Computed values

Zr3N (R-3c) | r²SCAN | unit cell volume (hexagonal axes, 24 atoms) 438.2 Å³
KInAg2F4 (Pm) | r²SCAN | unit cell volume 131.3 Å³ | number of formula units Z 1